Task: estimate the DFT (r2SCAN) result for a Zn atom occupying an In lattice site in 2H-InAs (1/24 substitution).
Answer: theoretical HOMO-LUMO gap 0.000 eV

Q: What does optB86b-vdW give for half-Heusler AlLiSi?
A: The theoretical HOMO-LUMO gap is 0.129 eV.

Q: What does rev-vdW-DF2 give for C40 WSi2?
A: The theoretical HOMO-LUMO gap is 0.000 eV.

Task: estimate the hybrid DFT (HSE06) result for a neutral Zn vacancy in Sc2Zn2O5 (scandium zinc oxide) (P-3m1, trigonal) (36 atoms per supercell) (remark: doubtful: the k-mesh, or the interpolation on it, may be too coarse).
Answer: theoretical HOMO-LUMO gap 0.120 eV

Task: estimate the hybrid DFT (HSE06) result for a C atom occupying a N lattice site (site 1 of 3) in Ga2AlN3 (gallium aluminum nitride) (P-4m2, tetragonal) (1/24 substitution).
Answer: theoretical HOMO-LUMO gap 0.000 eV

Task: estimate the DFT (r2SCAN) result for a Ga atom occupying a Sn lattice site (site 2 of 2) in SnTaO3 (tin tantalum oxide) (C2, monoclinic) (1/6 substitution) (remark: doubtful: the moment doesn't fit the electron count, so bands are partly filled on this k-mesh).
Answer: theoretical HOMO-LUMO gap 0.000 eV

Q: What does hybrid DFT (HSE06) give for a neutral Co vacancy in FrCoBr3 (francium cobalt bromide) (P6_3/mmc, hexagonal) (30 atoms per supercell)?
A: The theoretical HOMO-LUMO gap is 0.573 eV, the cell spin magnetic moment is 17 μ_B and the max. atomic spin moment ms is 2.862 μ_B.